DFT results

β-GaO2H / r²SCAN+rVV10 / unit cell volume (Z = 2): 62.48 Å³
Sr4TeS3 (Pm-3m) / DFT-LDA / unit cell volume: 225.6 Å³ / number of formula units Z: 1
Sr2NaO6I (Fm-3m) / GGA-PBEsol / unit cell volume: 532.3 Å³ / number of formula units Z: 4
intermetallic YAgPb (P-62m) / GGA-PBE / unit cell volume: 225.7 Å³ / number of atoms in the cell: 9
rubidium potassium silver arsenide Rb3KAg2As2 (Pm) / r²SCAN+rVV10 / unit cell volume: 250.6 Å³ / number of atoms in the cell: 8 / volume per atom: 31.32 Å³
intermetallic CaLa2Ir (R-3m) / GGA-PBEsol / unit cell volume (hexagonal axes, 12 atoms): 429.9 Å³
InGaB6N4P4 (Cm) / PET-OMAD-S (machine-learned potential) / unit cell volume: 371.0 Å³ / number of atoms in the cell: 32
iridium platinum silicide IrPt3Si4 (Pm) / PET-OMat-S (machine-learned potential) / unit cell volume (Z = 1): 120.5 Å³